| Compound | Space group | Method | Result |
|---|---|---|---|
| tetragonal Ca$_{3}$AlN$_{3}$ | P4/mmm | MS0 | cell volume (7 atoms) 114.9 Å³ |
| In2AlPSb2 | I-4m2 | MACE-MPA-0 (machine-learned potential) | cell volume (12 atoms) 366.9 Å³ |
| ZnCo2Se4 | C2/m | r²SCAN+rVV10 | cell volume (Z = 2) 247.9 Å³; volume per atom 17.71 Å³ |
| tetragonal NaTi$_{2}$CSb | P4/mmm | rSCAN | cell volume (5 atoms) 81.81 Å³ |
| rhombohedral Y$_{6}$MoO$_{12}$ | R$\bar{3}$ | r²SCAN | cell volume (hexagonal axes) 767.8 Å³; number of atoms in the cell 57 |
| HfTi2Cu | P4/mmm | GGA-PBEsol | cell volume 65.79 Å³; number of atoms in the cell 4 |
| rhombohedral Tl$_{3}$VSe$_{3}$S | R3m | r²SCAN | cell volume (hexagonal axes) 703.6 Å³; number of formula units Z 3 |
| trigonal RbNaZnF$_{6}$ | P312 | r²SCAN+SOC | cell volume (9 atoms) 157.2 Å³ |
| La2GeBr2 | P-3m1 | rev-vdW-DF2 | cell volume 165.5 Å³; number of formula units Z 1 |
| rhombohedral FeVO$_{3}$ | R$\bar{3}$ | r²SCAN | cell volume (hexagonal axes, 30 atoms) 298.8 Å³ |
| tetragonal HfCu$_{2}$ | I4/mmm | r²SCAN | cell volume 89.04 Å³; number of formula units Z 2; volume per atom 14.84 Å³ |
| CrGeSbO6 | P42nm | r²SCAN+U+rVV10 | cell volume (Z = 2) 183.8 Å³ |
| hexagonal CsGdO$_{2}$ | P6$_{3}$/mmc | MACE-MPA-0 (machine-learned potential) | cell volume (8 atoms) 155.3 Å³; volume per atom 19.41 Å³ |
| stannite-type copper zinc germanium selenide | - | PET-OMAD-S (machine-learned potential) | cell volume (Z = 2) 342.1 Å³ |
| trigonal K$_{4}$PtIn$_{2}$ | P$\bar{3}$m1 | r²SCAN+rVV10 | cell volume (Z = 1) 339.9 Å³ |
| tetragonal AuAlTe$_{2}$ | I$\bar{4}$2d | GGA-PBEsol | cell volume (16 atoms) 471.8 Å³; volume per atom 29.49 Å³ |
| rhombohedral La$_{3}$B$_{3}$N | R3m | r²SCAN | cell volume (hexagonal axes) 1622 Å³; number of atoms in the cell 84 |
| tetragonal Ga$_{4}$AsPSb$_{2}$ | P$\bar{4}$m2 | MACE-MPA-0+D3(BJ) (machine-learned potential) | cell volume 397.6 Å³; number of formula units Z 2 |
| YInCO | R-3m | GGA-PBEsol | cell volume (hexagonal axes) 369.0 Å³; number of atoms in the cell 24; volume per atom 15.38 Å³ |
| rhombohedral K$_{3}$Cu$_{3}$P$_{2}$ | R$\bar{3}$m | r²SCAN | cell volume (hexagonal axes, 24 atoms) 554.3 Å³ |
| hexagonal TiHfCAs | P6$_{3}$mc | PET-MAD-S 1.6 (machine-learned potential) | cell volume 116.2 Å³; number of formula units Z 2 |
| cubic CaMg$_{3}$ | Fm$\bar{3}$m | PET-OMAD-S (machine-learned potential) | cell volume (16 atoms) 404.6 Å³ |
| triclinic Ti$_{3}$Au$_{3}$Zn$_{3}$AlGa$_{2}$ | P$\bar{1}$ | PET-OMAD-S (machine-learned potential) | cell volume 184.1 Å³; number of atoms in the cell 12 |
| CoCuAl2 | Cmme | r²SCAN | cell volume (Z = 4) 194.2 Å³; volume per atom 12.14 Å³ |
| cubic U$_{3}$NbC$_{4}$ | Pm$\bar{3}$m | r²SCAN+rVV10 | cell volume 111.8 Å³; number of atoms in the cell 8; volume per atom 13.98 Å³ |
| monoclinic InGa$_{5}$P$_{6}$ | Cm | GGA-PBEsol | cell volume (24 atoms) 502.0 Å³ |
| monoclinic InGaS$_{2}$Te | Cc | PET-OMat-S (machine-learned potential) | cell volume 597.7 Å³; number of formula units Z 4 |
| hexagonal Mg$_{2}$PtSi | P6$_{3}$/mmc | GGA-PBE | cell volume 137.8 Å³; number of atoms in the cell 8 |
| hexagonal Sc$_{4}$AsTe$_{3}$ | P6$_{3}$/mmc | r²SCAN | cell volume 387.5 Å³; number of formula units Z 2; volume per atom 24.22 Å³ |
| orthorhombic Ti$_{3}$AlN | Cmcm | r²SCAN | cell volume 276.4 Å³; number of atoms in the cell 20; volume per atom 13.82 Å³ |
| LaReSi | P4/nmm | GGA-PBE | cell volume 129.7 Å³; number of atoms in the cell 6 |
| tetragonal Ba$_{2}$Al$_{2}$P$_{2}$O | I4/mmm | r²SCAN-L | cell volume (14 atoms) 332.9 Å³ |